formula  symmetry  method  remark  result
Rb3AgMn2Cl9  P-3m1  r2SCAN+U+rVV10  -  magnetic moment per formula unit 9.0 μB
Hg3TaOF5  P1  r2SCAN+rVV10  -  magnetic moment 0.00 μB per formula unit
Na2AuCoO4  Pm  MS1  -  magnetic moment per formula unit 0.00 μB
Na3Cd2OsO6  C2/m  DFT-r2SCAN  -  total spin moment 0.00 μB per formula unit
MoCrSb4  P2/m  revTPSS  -  net moment 0.00 μB per formula unit
β-silver monoiodide  P63mc  HSEsol  -  net magnetic moment 0.00 μB/formula unit
NaErCl4  P2/c  DFT-PBEsol  other calculations of this phase find no net moment  net magnetic moment 3.0 μB per formula unit
Ni2BeSi  Fm-3m  DFT-PBE  -  net moment 0.00 μB/formula unit
GdZr2B6  P63/mmc  DFT-r2SCAN  -  total spin moment 7.04 μB/formula unit
SrHfTeO6  P312  PBE0  -  total spin moment 0.00 μB per formula unit
LaI  Fm-3m  r2SCAN+rVV10  -  net magnetic moment 0.00 μB per formula unit
Co2Pt  Cmcm  DFT-r2SCAN  -  magnetic moment 4.20 μB per formula unit